Simulation summary

formula, symmetry, theory, remark, net magnetic moment [μB/formula unit]
CrFe5Cu2, "I4/mmm, tetragonal", PBEsol, doubtful; another spin order may be lower, 6.44